DFT results

orthorhombic NaKGeO3 (space group No. 33) by DFT (r2SCAN) => VB1–VB2 splitting 0.00 eV
VFeAl (space group I4mm) by DFT (r2SCAN) => log-log slope of magnetic moment versus volume 4.20, K 123 GPa
monoclinic SnHoRbTe3 (space group No. 11) by r²SCAN+rVV10 shifted to the HSE06 gap => index of refraction for b-polarized light (589 nm) 3.48, n (λ = 589 nm, E at 16° to c) 2.94, index of refraction at 589 nm along a principal axis tilted 35° from a 3.20
orthorhombic PdTa5 (space group No. 65) by DFT (r2SCAN) => formation energy from the elements -0.1 eV per atom
trigonal MoW2SiC4 (space group No. 156) by MS2 => electronic DOS in a window of about ±0.4 eV centered on the Fermi energy 0.497 states/eV per atom
hexagonal Pt3Ti (space group No. 194) by DFT (r2SCAN) => ħω_p 1.70 eV, r.m.s. Fermi speed 2.86 ×10⁵ m/s, ρ·λ 62.7 ×10⁻¹⁶ Ω m², lowest free-carrier plasma energy 1.68 eV, maximum plasma frequency 1.75 eV, ρλ product along the best axis 48.0 ×10⁻¹⁶ Ω m²
CdNiCl4 (space group C2/m) by r²SCAN+U+rVV10 => energy above the convex hull 23 meV atom⁻¹, ρ_calc 3.90 g/cc
cubic Pd7O8 (space group No. 200) by DFT (r2SCAN) => D(EF) 0.30 per eV per atom
tetragonal Cd2HgMgS4 (space group No. 121), at a temperature of 300 K by r²SCAN+rVV10 => lattice heat conductivity 2.0 W/m-K, κ_lat without phonon-isotope scattering 2.1 W/m-K, κ_lat (grain size 100 nm) 1.3 W/m-K, lattice contribution to the thermal diffusivity 1.3 mm²/s, volumetric heat capacity at constant volume 1.55 MJ/(m³ K), anharmonic phonon linewidth as a percentage of phonon frequency (weighted by heat capacity) 1.9
amorphous Si49Al17B17Ca17 oxide by r²SCAN+rVV10 (remark: a learned potential made the glass) => electronic dielectric constant 2.43, zero-frequency dielectric constant 6.36
hexagonal Ta4ZrS8 (space group No. 194) by DFT (r2SCAN) => lightness (L*) 67, CIELAB red-green coordinate a* -2, CIE 1976 b* coordinate 3, C*ab 4
trigonal AlIn32Sc15O72 (space group No. 143) by DFT (r2SCAN) => volume per atom 12 Å3/atom
monoclinic ordered AlP0.4As0.6 (space group No. 8), under 6 GPa by DFT (r2SCAN) => volume per atom 21 Å3/atom
tetragonal NbRb2I5Br (space group No. 107) by r²SCAN+rVV10 => principal EFG component Vzz at the Rb site -0.51 ×10²¹ V/m², quadrupole asymmetry parameter for rubidium 0.45, Rb quadrupolar coupling constant CQ (absolute value) 1.66 MHz, highest Rb NQR frequency 0.858 MHz, principal EFG component Vzz at the Nb site 6.92 ×10²¹ V/m², quadrupole asymmetry parameter for niobium 0.00
orthorhombic In2AgSr (space group No. 63) by DFT (r2SCAN) => stiffness matrix element C11 85.3 GPa, stiffness matrix element C12 36.4 GPa, stiffness matrix element C13 39.3 GPa, stiffness matrix element C22 75.5 GPa, stiffness matrix element C23 20.0 GPa, stiffness matrix element C33 81.9 GPa
monoclinic BiPd4Sb (space group No. 12), 121Sb Mössbauer effect by DFT (r2SCAN) => antimony isomer shift referenced to InSb 0.10 mm/s, nuclear quadrupole coupling constant of antimony 3.20 mm/s, principal EFG component Vzz at the Sb site -7.29 ×10²¹ V/m², quadrupole asymmetry parameter for antimony 0.01